Ti₃Co₂Cu (P4/mmm, No. 123) by r²SCAN → m(Co) 1.47 Bohr magnetons, m(Cu) -0.09 Bohr magnetons